We ran PBE on monoclinic CaBeCdP2 (space group #11) and found that its unit cell volume is 193.6 Å³ and its number of formula units Z is 2.

We ran TM on cubic Ca4H7F (space group #215) and found that its unit cell volume is 157.0 Å³ and its number of atoms in the cell is 12.

When rhombohedral Mo6SbSe8 (space group #148) is calculated with PBEsol, the unit cell volume (hexagonal axes) is 901.9 Å³, the number of atoms in the cell is 45 and the volume per atom is 20.04 Å³.

We ran PET-OMat-S (machine-learned potential) on InGa4PAs4 (space group R3m) and found that its unit cell volume (hexagonal axes) is 731.0 Å³ and its number of formula units Z is 3.

We ran r²SCAN on tetragonal NiCu3Al4 (space group #123) and found that its unit cell volume is 100.6 Å³, its number of atoms in the cell is 8 and its volume per atom is 12.57 Å³.

We ran r2SCAN+U on cubic BaFeO3 and found that its unit cell volume is 62.15 Å³, its number of atoms in the cell is 5 and its volume per atom is 12.43 Å³.

When trigonal LiMgInCl6 (space group #163) is calculated with r²SCAN, the unit cell volume is 409.7 Å³, the number of formula units Z is 2 and the volume per atom is 22.76 Å³.

When monoclinic ZrCl3 (zirconium trichloride) (space group #12) is calculated with r2SCAN+rVV10, the unit cell volume (16 atoms) is 406.1 Å³.

When orthorhombic Ba2HfO4 (space group #55) is calculated with PBEsol, the unit cell volume (Z = 2) is 229.9 Å³.

We ran LDA on rhombohedral CaYSbS (space group #160) and found that its unit cell volume (hexagonal axes) is 298.9 Å³ and its number of formula units Z is 3.

We ran PBEsol on rhombohedral Ge3Pb3C2 (space group #160) and found that its unit cell volume (hexagonal axes, 24 atoms) is 504.2 Å³.

We ran r2SCAN+D3 on tetragonal Zr2Co (space group #140) and found that its unit cell volume (Z = 4) is 219.1 Å³.

When tetragonal CaRu2BGe2 (space group #123) is calculated with PBEsol, the unit cell volume is 93.26 Å³ and the number of formula units Z is 1.

When åkermanite (dicalcium magnesium disilicate) is calculated with vdW-DF3-opt2, the unit cell volume (24 atoms) is 305.5 Å³.

When monoclinic Li5TaO5 (space group #12) is calculated with SevenNet-l3i5 (machine-learned potential), the unit cell volume is 221.0 Å³ and the number of atoms in the cell is 22.

We ran PBE on YCo3B2 (space group P6/mmm) and found that its unit cell volume is 65.23 Å³ and its number of formula units Z is 1.